DFT results

[r2SCAN+rVV10] CdIn2SnBr6 [P4mm]: calculated least direct gap with spin-orbit coupling = 2.17 eV
[r2SCAN+rVV10] PbZnCl4 [I41/amd]: calculated least direct gap with spin-orbit coupling = 3.73 eV
[r2SCAN meta-GGA] CsNa3PbO4 [P-1]: calculated least direct gap with spin-orbit coupling = 2.06 eV
[r2SCAN+rVV10] Li2Sb4S7 [P-1]: calculated least direct gap with spin-orbit coupling = 1.46 eV
[r2SCAN+rVV10] C10H6Br4Cl2HgN2 [P-4b2]: calculated least direct gap with spin-orbit coupling = 3.34 eV
[r2SCAN+rVV10] Ba4SnTe5 [I4/mmm]: calculated least direct gap with spin-orbit coupling = 1.04 eV
[r2SCAN meta-GGA] Ba3HfNb4O15 [P4bm]: calculated least direct gap with spin-orbit coupling = 2.65 eV
[r2SCAN+rVV10] RbPaOSe2 [P21/m]: calculated least direct gap with spin-orbit coupling = 2.18 eV